Calculated properties

Crystal	Symmetry	Case	Theory	Seebeck coefficient (1e+18 cm⁻³ doping, 300 K) [μV K⁻¹]	Seebeck coefficient (1e+19 cm⁻³ doping, 300 K) [μV K⁻¹]	Seebeck coefficient (1e+20 cm⁻³ doping, 300 K) [μV K⁻¹]	Seebeck coefficient (1e+21 cm⁻³ doping, 300 K) [μV K⁻¹]
calcite-type GaBO3	R-3c	holes	r2SCAN + spin-orbit coupling	798	600	403	214